DFT results

When Sc$_{2}$AlN$_{3}$ in I4/mmm is calculated with PBEsol, the conventional cell volume (Z = 2) is 124.5 Å³.